Calculations on HfTiMoCu in P4mm with r²SCAN+SOC yield a conventional cell volume of 65.22 Å³ and a number of atoms in the cell of 4.

Calculations on CdHg$_{4}$SeS$_{2}$Te$_{2}$ in Cm with SevenNet-l3i5 (machine-learned potential) yield a cell volume of 625.9 Å³ and a number of formula units Z of 2.

With PBE+U, we obtain for Rb2Cr4O9 in P42/m a unit cell volume (30 atoms) of 500.4 Å³ and a volume per atom of 16.68 Å³.

Calculations on the strontium copper aluminum nitride SrCuAlN in P4/nmm with DFT (r2SCAN) yield a cell volume of 137.7 Å³ and a number of atoms in the cell of 8.

With PBEsol+D3(BJ), we obtain for NaBrF$_{2}$ in R$\bar{3}$m a cell volume V (hexagonal axes) of 204.5 Å³ and a number of atoms in the cell of 12.

Calculations on KBaB$_{5}$O$_{9}$ in P2$_{1}$/c with DFT-PBE yield a volume of the unit cell (64 atoms) of 830.7 Å³.

With DFT (r2SCAN), we obtain for the Cr-Mo compound CrMo$_{4}$ in R$\bar{3}$m a conventional cell volume (hexagonal axes) of 222.8 Å³ and a number of atoms in the cell of 15.

Calculations on Ru2GeSi in P21 with DFT (r2SCAN) yield a volume of the unit cell (8 atoms) of 109.3 Å³.

Calculations on NaBiF6 in R-3 with DFT (r2SCAN) (remark: doubtful) yield a volume of the unit cell (hexagonal axes, Z = 3) of 365.3 Å³.

With DFT (r2SCAN), we obtain for the La-Hg compound LaHg in R$\bar{3}$m a volume of the unit cell (hexagonal axes, Z = 3) of 177.8 Å³.

Calculations on CH$_{4}$N$_{2}$O in Pnma with r²SCAN+D3(BJ) yield a volume of the unit cell of 253.5 Å³ and a number of atoms in the cell of 32.

With rVV10, we obtain for the yttrium indium selenide YInSe$_{3}$ in P3m1 a unit cell volume of 148.0 Å³ and a number of formula units Z of 1.

Calculations on TiVGe$_{2}$Si$_{2}$ in C2 with HSEsol yield a unit cell volume (Z = 2) of 164.2 Å³.

With hybrid DFT (HSE06), we obtain for zeta-Ta$_{4}$C$_{3}$ a unit cell volume (hexagonal axes) of 256.0 Å³ and a number of formula units Z of 3.

Calculations on the Ti-Ni-Sn compound Ti$_{2}$Ni$_{2}$Sn in P4$_{2}$/mnm with r²SCAN+rVV10 yield a cell volume (20 atoms) of 290.8 Å³.

Calculations on the Sc-Zr compound ScZr$_{4}$ in I4/m with DFT (r2SCAN) yield a volume of the unit cell of 233.9 Å³ and a number of formula units Z of 2.

Calculations on the Mg-Pt-In compound Mg$_{3}$Pt$_{3}$In$_{2}$ in P6$_{3}$/mcm with DFT (r2SCAN) yield a volume of the conventional unit cell of 300.6 Å³, a number of atoms in the cell of 16 and a volume per atom of 18.79 Å³.

Calculations on the scandium aluminum nitride ScAl$_{2}$N$_{3}$ in Amm2 with DFT (r2SCAN) yield a unit cell volume (24 atoms) of 264.9 Å³ and a volume per atom of 11.04 Å³.

With r²SCAN+rVV10, we obtain for hexagonal CdTe a volume of the unit cell (Z = 2) of 138.6 Å³.

With DFT (r2SCAN), we obtain for CsIF in I4/mmm a unit cell volume (12 atoms) of 421.3 Å³ and a volume per atom of 35.11 Å³.

Calculations on CaSbTe$_{2}$ in P4/mmm with DFT-PBEsol yield a cell volume (4 atoms) of 124.0 Å³.

Calculations on the Mg-Ti-Pd compound MgTiPd$_{4}$ in Cmmm with hybrid DFT (HSE06) yield a cell volume (12 atoms) of 183.9 Å³.

Calculations on the tantalum arsenide TaAs in P6$_{3}$/mmc with DFT-PBEsol yield a unit cell volume of 67.91 Å³ and a number of atoms in the cell of 4.

With MACE-MPA-0 (machine-learned potential), we obtain for LiAgGeO3 in Pmm2 a volume of the unit cell (12 atoms) of 165.6 Å³.